Calculated properties

formula; space group; method; result
monoclinic La7YO12; Pm, #6; DFT-PBEsol; "volume of the conventional unit cell 302.6 Å³; number of formula units Z 1"
delta-hafnium nitride; -; DFT-PBE; volume of the conventional unit cell (Z = 4) 93.82 Å³
rock-salt YBi; Fm-3m; DFT-PBE; "volume of the conventional unit cell 253.8 Å³; number of formula units Z 4"
triclinic C5H9NS2; P-1, #2; r2SCAN+rVV10; "volume of the conventional unit cell (34 atoms) 343.4 Å³; volume per atom 10.10 Å³"
ZrNiSi2; Pmn21; DFT-PBEsol; "volume of the conventional unit cell 112.5 Å³; number of formula units Z 2; volume per atom 14.06 Å³"
cubic VMnNiGa; F-43m, #216; DFT (r2SCAN); "volume of the conventional unit cell 188.9 Å³; number of formula units Z 4"
cubic Ce6PuCoTl2; Fm-3m, #225; DFT (r2SCAN); "volume of the conventional unit cell (40 atoms) 1059 Å³; volume per atom 26.48 Å³"
rhombohedral K2Pb2Se3; R3, #146; DFT-PBEsol; "volume of the conventional unit cell (hexagonal axes) 1304 Å³; number of formula units Z 6"